[r2SCAN] Na5GdO4 (Pmmn, no. 59) (remark: the magnetic order is undecided): net magnetic moment = 7.0 μB/formula unit
[r2SCAN] delta-Y2S3 (P2_1/m, no. 11): magnetic moment = 0.00 μB per formula unit
[r2SCAN] CoSi (Cmcm): total magnetic moment = 0.00 μB per formula unit
[LDA] Mn6ZnGe (P-6m2, no. 187) (remark: another spin order may be lower): total spin moment = 17.32 μB/formula unit
[r2SCAN] NaNbS6 (Cc, no. 9): total magnetic moment per formula unit = 0.00 μB
[r2SCANh] SrLu2Al2O7 (I4/mmm): net moment per formula unit = 0.00 μB
[r2SCAN] V3GaAl (C2/m): total spin moment = 0.00 μB per formula unit
[PBEsol] CsPd2As2 (C2/m, no. 12): magnetic moment per formula unit = 0.00 μB
[r2SCAN] Mo3Cr4 (I4/mmm, no. 139): net moment = 0.00 μB per formula unit
[r2SCAN] Y5Pd2 (C2/c, no. 15) (remark: the magnetic order is undecided): net moment = 0.32 μB/formula unit
[vdW-DF-cx] Co4Ti3Fe (Im-3m, no. 229) (remark: another spin order may be lower): total spin moment = 4.42 μB per formula unit
[rev-vdW-DF2] Tl2GeBr6 (P-3m1, no. 164): magnetic moment per formula unit = 0.00 μB
[r2SCAN+U] Ba3MnPu2O9 (P321, no. 150): magnetic moment = 0.00 μB per formula unit
[PBEsol] ErAlO3 (R-3c, no. 167) (remark: another spin order may be lower): net moment = 3.0 μB/formula unit
[r2SCAN] LaPtSbO6 (P312, no. 149): total spin moment = 0.00 μB per formula unit
[r2SCANh] CsIBr (I4/mmm): total magnetic moment per formula unit = 0.00 μB